Computed values

formula & space group & case & functional & result \\
\hline
AgInxAl1−xTe2 (x = 0.25) & I-42d & random mixed crystal & HSE06 & calculated band gap with SOC 1.59 eV; calculated band gap bowing parameter 0.46 eV \\
TiAsS & Immm & - & r2SCAN & average volume of titanium atoms by Bader partitioning 9.4 Å^3; average volume of arsenic atoms by Bader partitioning 20.6 Å^3; average volume of sulfur atoms by Bader partitioning 20.5 Å^3 \\
mullite-type Bi2Al4O9 & - & point defect Pb_Bi, in the growth that favours it most & r2SCAN with HSE06 band edges & defect formation energy E^f for a mid-gap Fermi level 0.32 eV \\
Ti2AlN(0001) on top of TiN(100) & - & - & r2SCAN+rVV10 & separation work 3.19 J m⁻²; closest atomic contact across the interface 2.12 angstrom; contact potential 2.03 eV \\
Ca3RhAg2 & Cmmm & - & r2SCAN & number of electrons in occupied 4d states per Rh atom 9.0; E_F-referenced center of mass of the occupied Rh 4d partial DOS -1.62 eV; number of electrons in occupied 4d states per Ag atom 9.9; E_F-referenced center of mass of the occupied Ag 4d partial DOS -5.10 eV \\
Na2Ga2GeS6 & Fdd2 & - & r2SCAN & V_zz(Na) 1.01 ×10²¹ V/m²; (V_xx − V_yy)/V_zz at the Na site 0.73; magnitude of e²qQ/h at the Na site 2.55 MHz; highest nuclear quadrupole resonance frequency of sodium 1.38 MHz; V_zz(Ga) -3.40 ×10²¹ V/m²; (V_xx − V_yy)/V_zz at the Ga site 0.66 \\
Y2Co & C2/m & - & r2SCAN & shortest Y–Co bond length 2.81 angstrom \\
C11H12N2OS & P-1 & - & r2SCAN+rVV10 & bulk modulus 13 GPa \\